Calculated properties

When intermetallic Mg<sub>3</sub>Sc<sub>4</sub>Rh (space group P4/mmm) is calculated with PBEsol+DMFT, the Sommerfeld coefficient is 17.072 mJ/(mol K²).
We ran PBEsol+DMFT on VW<sub>3</sub>S<sub>7</sub>Te (space group P3m1) and found that its Sommerfeld coefficient is 12.66 mJ/(mol K²).
We ran PBEsol+DMFT on intermetallic MoGa (space group Cmcm) and found that its Sommerfeld coefficient is 4.408 mJ/(mol K²).
We ran PBEsol+DMFT on intermetallic Co<sub>2</sub>Pd(10-10) (space group P-62m) (7.8 Å thick layer) and found that its Sommerfeld coefficient is 94.02 mJ/(mol K²).
When the (11-20) surface of WRuB4 (space group P-6m2) (5.8 Å film) is calculated with PBEsol+DMFT, the Sommerfeld coefficient is 6.894 mJ/(mol K²).
We ran PBEsol+DMFT on the (100) facet of Mg<sub>2</sub>V<sub>3</sub>O<sub>8</sub> (magnesium vanadium oxide) (space group C2/m) (4.9 Å thick layer) and found that its Sommerfeld coefficient is 173.4 mJ/(mol K²).
When Ti<sub>2</sub>GaN MAX phase is calculated with PBEsol+DMFT, the Sommerfeld coefficient is 4.960 mJ/(mol K²).
When TaPd (space group P4/nmm) (-2% uniaxial strain along [100]) is calculated with PBEsol+DMFT, the Sommerfeld coefficient is 2.580 mJ/(mol K²).